{"formula": "KNaNbOF5", "sg": "P4/nmm", "xc": "r²SCAN with independent particles and HSE06's gap, at long wavelengths", "long-wave birefringence by independent particles": 0.128, "long-wave refractive index by independent particles": 1.48}